Computed values

With r²SCAN, we obtain for Hf<sub>2</sub>Zn [I4/mmm] a density of electronic states at ε<sub>F</sub> of 0.67 per eV per atom.
With r²SCAN, we obtain for IrCo<sub>2</sub>Ni<sub>2</sub>Al<sub>5</sub> [R3m] a net spin moment of 0.25 μ_B/atom.
With r²SCAN, we obtain for MgUB<sub>2</sub>O<sub>7</sub> [Pbcm] (at T = 600 K) a heat capacity at constant volume (C<sub>v</sub>) of 2.73 MJ/(m³ K).
Calculations on Sr<sub>2</sub>NiCuAs<sub>2</sub> [P-6m2] (fixed Sr<sub>2</sub>NiCuP<sub>2</sub> cell) with HSE06 yield a theoretical E<sub>g</sub> of 0.00 eV.